{"compound": "SiO₂", "space_group": "C2/c, no. 15", "method": "r2SCAN meta-GGA", "effective hole mass along a direction tilted 14° from the normal to the b–c plane [m₀]": 3.6, "hole mass along the b-axis [m₀]": 9.3, "effective mass of holes at 14° to the c-axis [m₀]": 13}
{"compound": "C₆H₄Cl₈N₂P₄", "space_group": "P2₁/c, no. 14", "method": "r2SCAN+rVV10", "hole mass along the b-axis [m₀]": 0.67, "mh* (⊥ ab plane) [m₀]": 2.4, "m*h,a [m₀]": 9.2}
{"compound": "RbCoInF₆", "space_group": "C2/c, no. 15", "method": "r2SCAN+U", "hole effective mass along c [m₀]": 3.2, "hole mass along the b-axis [m₀]": 46}
{"compound": "YAlTiO₅", "space_group": "Pbam, no. 55", "method": "r2SCAN meta-GGA", "hole mass along the b-axis [m₀]": 5.0, "hole effective mass along c [m₀]": 7.5, "m*h,a [m₀]": 29}
{"compound": "Na₄U₃TiN₈", "space_group": "C2, no. 5", "method": "r2SCAN meta-GGA", "hole eff. mass (17° from a) [m₀]": 27, "effective hole mass along a direction tilted 17° from the normal to the a–b plane [m₀]": 46}
{"compound": "Cs₂NaIrH₆", "space_group": "P3̄m1, no. 164", "method": "r2SCAN meta-GGA", "basal-plane hole effective mass [m₀]": 12}